{"formula": "LaNi₃CuZn", "sg": "No. 10", "xc": "r2SCAN", "states at the Fermi level per eV per atom of its element (La 5d)": 0.44, "states at the Fermi level per eV per atom of its element (La 4f)": 0.035, "states at the Fermi level per eV per atom of its element (Ni 3d)": 0.30, "states at the Fermi level per eV per atom of its element (Cu 3d)": 0.063, "states at the Fermi level per eV per atom of its element (Zn 3d)": 0.009}